formula	space group	theory	result
HfTa(PO4)3	R3c	DFT-r2SCAN	rms displacement along one axis at 298 K (Hf) 0.067 Å; rms displacement along one axis at 298 K (Ta) 0.062 Å; rms displacement along one axis at 298 K (P) 0.074 Å; rms displacement along one axis at 298 K (O) 0.119 Å
Sr4FeRuO8	Cmmm	r²SCAN+U	rms displacement along one axis at 298 K (Sr) 0.081 Å; rms displacement along one axis at 298 K (Fe) 0.064 Å; rms displacement along one axis at 298 K (Ru) 0.054 Å; rms displacement along one axis at 298 K (O) 0.093 Å
Mg10Si3O14F4	Pnnm	DFT-r2SCAN	rms displacement along one axis at 298 K (Mg) 0.068 Å; rms displacement along one axis at 298 K (Si) 0.055 Å; rms displacement along one axis at 298 K (O) 0.066 Å; rms displacement along one axis at 298 K (F) 0.082 Å
NP-LaPtSn	-	DFT-r2SCAN	rms displacement along one axis at 298 K (La) 0.094 Å; rms displacement along one axis at 298 K (Pt) 0.096 Å; rms displacement along one axis at 298 K (Sn) 0.087 Å
Sm4Si2O7S3	I41/amd	DFT-r2SCAN	rms displacement along one axis at 298 K (Sm) 0.078 Å; rms displacement along one axis at 298 K (Si) 0.066 Å; rms displacement along one axis at 298 K (O) 0.089 Å; rms displacement along one axis at 298 K (S) 0.103 Å
D0a NbNi3	-	DFT-r2SCAN	rms displacement along one axis at 298 K (Nb) 0.061 Å; rms displacement along one axis at 298 K (Ni) 0.068 Å
ScHBrCl	P63mc	r²SCAN+rVV10	rms displacement along one axis at 298 K (Sc) 0.089 Å; rms displacement along one axis at 298 K (H) 0.144 Å; rms displacement along one axis at 298 K (Br) 0.097 Å; rms displacement along one axis at 298 K (Cl) 0.102 Å
sphalerite zinc telluride	-	r²SCAN+rVV10	rms displacement along one axis at 298 K (Zn) 0.122 Å; rms displacement along one axis at 298 K (Te) 0.103 Å
Ba2SrBi2	P-3m1	r²SCAN+rVV10	rms displacement along one axis at 298 K (Ba) 0.136 Å; rms displacement along one axis at 298 K (Sr) 0.154 Å; rms displacement along one axis at 298 K (Bi) 0.127 Å
Ba3MnSn2O9	P-3m1	r²SCAN+U	rms displacement along one axis at 298 K (Ba) 0.068 Å; rms displacement along one axis at 298 K (Mn) 0.054 Å; rms displacement along one axis at 298 K (Sn) 0.050 Å; rms displacement along one axis at 298 K (O) 0.081 Å
Ba3Tm4O9	R32	DFT-r2SCAN	rms displacement along one axis at 298 K (Ba) 0.142 Å; rms displacement along one axis at 298 K (Tm) 0.067 Å; rms displacement along one axis at 298 K (O) 0.116 Å
Nd3Au3Sb4	I-43d	r²SCAN+rVV10	rms displacement along one axis at 298 K (Nd) 0.088 Å; rms displacement along one axis at 298 K (Au) 0.093 Å; rms displacement along one axis at 298 K (Sb) 0.082 Å
Ca3TeS2	P-3m1	r²SCAN+rVV10	rms displacement along one axis at 298 K (Ca) 0.095 Å; rms displacement along one axis at 298 K (Te) 0.089 Å; rms displacement along one axis at 298 K (S) 0.090 Å
SrZn(SeO4)2	R-3	DFT-r2SCAN	rms displacement along one axis at 298 K (Sr) 0.129 Å; rms displacement along one axis at 298 K (Zn) 0.096 Å; rms displacement along one axis at 298 K (Se) 0.084 Å; rms displacement along one axis at 298 K (O) 0.113 Å
AgMn2GeTe4	I-42m	r²SCAN+rVV10	rms displacement along one axis at 298 K (Ag) 0.189 Å; rms displacement along one axis at 298 K (Mn) 0.155 Å; rms displacement along one axis at 298 K (Ge) 0.135 Å; rms displacement along one axis at 298 K (Te) 0.148 Å
BaSn2Te3	P-3m1	r²SCAN+rVV10	rms displacement along one axis at 298 K (Ba) 0.111 Å; rms displacement along one axis at 298 K (Sn) 0.146 Å; rms displacement along one axis at 298 K (Te) 0.108 Å
AgCu3O4	P42/m	DFT-r2SCAN	rms displacement along one axis at 298 K (Ag) 0.115 Å; rms displacement along one axis at 298 K (Cu) 0.096 Å; rms displacement along one axis at 298 K (O) 0.109 Å
SrAl2(P2O7)2	P-1	DFT-r2SCAN	rms displacement along one axis at 298 K (Sr) 0.119 Å; rms displacement along one axis at 298 K (Al) 0.066 Å; rms displacement along one axis at 298 K (P) 0.062 Å; rms displacement along one axis at 298 K (O) 0.083 Å
HgBeTe2	Pmc21	r²SCAN+rVV10	rms displacement along one axis at 298 K (Hg) 0.150 Å; rms displacement along one axis at 298 K (Be) 0.123 Å; rms displacement along one axis at 298 K (Te) 0.111 Å
Rb4CdBr6	R-3c	r²SCAN+rVV10	rms displacement along one axis at 298 K (Rb) 0.171 Å; rms displacement along one axis at 298 K (Cd) 0.136 Å; rms displacement along one axis at 298 K (Br) 0.155 Å
CaY2Ge4O12	Cmme	DFT-r2SCAN	rms displacement along one axis at 298 K (Ca) 0.096 Å; rms displacement along one axis at 298 K (Y) 0.076 Å; rms displacement along one axis at 298 K (Ge) 0.068 Å; rms displacement along one axis at 298 K (O) 0.088 Å
CsPSeS2	Immm	r²SCAN+rVV10	rms displacement along one axis at 298 K (Cs) 0.171 Å; rms displacement along one axis at 298 K (P) 0.151 Å; rms displacement along one axis at 298 K (Se) 0.161 Å; rms displacement along one axis at 298 K (S) 0.172 Å
B19 MoRh	-	DFT-r2SCAN	rms displacement along one axis at 298 K (Mo) 0.059 Å; rms displacement along one axis at 298 K (Rh) 0.055 Å
SnTa3S6	P63/mcm	DFT-r2SCAN	rms displacement along one axis at 298 K (Sn) 0.118 Å; rms displacement along one axis at 298 K (Ta) 0.065 Å; rms displacement along one axis at 298 K (S) 0.075 Å